{"compound": "Cu2MgIn2S5", "space_group": "No. 8", "method": "HSE06, with r²SCAN's spin-orbit correction", "calculated cell absorber E_g [eV]": 1.25}